Simulation summary

[r²SCAN] α-B6O(0001) surface, top layer O, then 3 B, from the bulk band edges: surface IP = 5.57 eV
[HSE06] NdHO(100) surface (P4/nmm, no. 129), top layer HO, then 2 Nd, from the bulk band edges (remark: 4f levels left out): surface IP = 4.67 eV